Within r2SCAN, Sr₂AuZn₄Ge₃ (P4̄m2) is found to have an occupation n_5d per Au atom of 9.7, a normalized first moment of the occupied Au 5d projected density of states about EF of -4.76 eV, an occupation n_3d per Zn atom of 10, a normalized first moment of the occupied Zn 3d projected density of states about EF of -7.64 eV, an occupation n_4s per Ge atom of 1.7 and a normalized first moment of the occupied Ge 4s projected density of states about EF of -8.64 eV.
CsSi₂P₃ (C2/c) was studied in r2SCAN, where its occupation n_5p per Cs atom equals 6.0, its mean energy of the filled cesium 5p states measured from the valence band edge equals -8.65 eV, its occupation n_3p per Si atom equals 2.4, its occupation n_3p per P atom equals 3.9 and its mean energy of the filled phosphorus 3p states measured from the valence band edge equals -2.66 eV.
Within r2SCAN, Ca3MnN4 (Pmn21) is found to have an occupation n_3d per Mn atom of 5.0, a normalized first moment of the occupied Mn 3d projected density of states about EF of -4.47 eV, an occupation n_2p per N atom of 4.4 and a normalized first moment of the occupied N 2p projected density of states about EF of -3.03 eV.
Within r2SCAN, ScZnAl2 (Cmcm) is found to have an occupation n_3d per Sc atom of 2.2, a normalized first moment of the occupied Sc 3d projected density of states about EF of -1.86 eV, an occupation n_3d per Zn atom of 9.9, a normalized first moment of the occupied Zn 3d projected density of states about EF of -7.56 eV, an occupation n_3p per Al atom of 2.5 and a normalized first moment of the occupied Al 3p projected density of states about EF of -3.35 eV.
Within r²SCAN+U, Cu₂PdF₈ (P2₁/c) is found to have an occupation n_3d per Cu atom of 9.1, a mean energy of the filled copper 3d states measured from the valence band edge of -2.75 eV, an occupation n_4d per Pd atom of 7.5, a mean energy of the filled palladium 4d states measured from the valence band edge of -3.62 eV, an occupation n_2p per F atom of 5.6 and a mean energy of the filled fluorine 2p states measured from the valence band edge of -3.01 eV.
Within r2SCAN, Cu3Si (I4/mmm) is found to have an occupation n_3d per Cu atom of 9.7, a normalized first moment of the occupied Cu 3d projected density of states about EF of -3.83 eV, an occupation n_3p per Si atom of 3.5 and a normalized first moment of the occupied Si 3p projected density of states about EF of -4.65 eV.
Within r²SCAN+rVV10, HgC4N2H4Br2 (C2/m) is found to have an occupation n_5d per Hg atom of 10, a mean energy of the filled mercury 5d states measured from the valence band edge of -5.53 eV, an occupation n_2p per C atom of 2.4, a mean energy of the filled carbon 2p states measured from the valence band edge of -5.47 eV, an occupation n_2p per N atom of 3.2 and a mean energy of the filled nitrogen 2p states measured from the valence band edge of -4.65 eV.
Cs₂PbCrBr₆ (I4/mmm) was studied in r²SCAN+U+rVV10, where its occupation n_5p per Cs atom equals 6.0, its mean energy of the filled cesium 5p states measured from the valence band edge equals -8.90 eV, its occupation n_6s per Pb atom equals 1.9, its mean energy of the filled lead 6s states measured from the valence band edge equals -8.22 eV, its occupation n_6p per Pb atom equals 1.4 and its occupation n_3d per Cr atom equals 4.6.
CmZnPO (R-3m) was studied in r2SCAN, where its per-atom curium 6d orbital population (occupied states) equals 1.5, its centroid of the occupied Cm 6d PDOS (VBM set to zero) equals -4.42 eV, its per-atom curium 5f orbital population (occupied states) equals 7.1, its centroid of the occupied Cm 5f PDOS (VBM set to zero) equals -2.78 eV, its occupation n_3d per Zn atom equals 10 and its mean energy of the filled zinc 3d states measured from the valence band edge equals -7.31 eV.
Ti2NbPt (Ama2) was studied in r2SCAN, where its occupation n_3d per Ti atom equals 2.9, its normalized first moment of the occupied Ti 3d projected density of states about EF equals -1.52 eV, its occupation n_4d per Nb atom equals 4.4, its normalized first moment of the occupied Nb 4d projected density of states about EF equals -2.00 eV, its occupation n_5d per Pt atom equals 8.8 and its normalized first moment of the occupied Pt 5d projected density of states about EF equals -4.25 eV.
SrRh₂PdGa₄ (R3̄m) was studied in r2SCAN, where its occupation n_4d per Rh atom equals 8.4, its normalized first moment of the occupied Rh 4d projected density of states about EF equals -2.60 eV, its occupation n_4d per Pd atom equals 9.2, its normalized first moment of the occupied Pd 4d projected density of states about EF equals -3.99 eV, its occupation n_4s per Ga atom equals 1.2 and its normalized first moment of the occupied Ga 4s projected density of states about EF equals -6.72 eV.
Ba₅BiAs₂ (I4/mcm) was studied in r²SCAN+rVV10, where its occupation n_5p per Ba atom equals 6.0, its normalized first moment of the occupied Ba 5p projected density of states about EF equals -14.45 eV, its occupation n_6s per Bi atom equals 1.9, its normalized first moment of the occupied Bi 6s projected density of states about EF equals -10.43 eV, its occupation n_6p per Bi atom equals 4.9 and its normalized first moment of the occupied Bi 6p projected density of states about EF equals -1.91 eV.
LaPd₂P (Cmcm) was studied in r2SCAN, where its occupation n_3p per P atom equals 3.6 and its normalized first moment of the occupied P 3p projected density of states about EF equals -4.15 eV.
Ta₃NbSn (C2/c) was studied in r2SCAN, where its occupation n_5d per Ta atom equals 4.0, its normalized first moment of the occupied Ta 5d projected density of states about EF equals -1.78 eV, its occupation n_4d per Nb atom equals 4.4, its normalized first moment of the occupied Nb 4d projected density of states about EF equals -1.79 eV, its occupation n_5s per Sn atom equals 1.2 and its normalized first moment of the occupied Sn 5s projected density of states about EF equals -8.41 eV.
Y4NSe2S (P2/m) was studied in r2SCAN, where its occupation n_4d per Y atom equals 1.8, its normalized first moment of the occupied Y 4d projected density of states about EF equals -3.40 eV, its occupation n_2p per N atom equals 4.1, its normalized first moment of the occupied N 2p projected density of states about EF equals -4.00 eV, its occupation n_4p per Se atom equals 4.7 and its normalized first moment of the occupied Se 4p projected density of states about EF equals -4.61 eV.
Within r2SCAN, Ca₂Ag₂Ge (C2/c) is found to have an occupation n_4d per Ag atom of 9.9, a normalized first moment of the occupied Ag 4d projected density of states about EF of -5.33 eV, an occupation n_4s per Ge atom of 1.7, a normalized first moment of the occupied Ge 4s projected density of states about EF of -8.37 eV, an occupation n_4p per Ge atom of 4.0 and a normalized first moment of the occupied Ge 4p projected density of states about EF of -2.22 eV.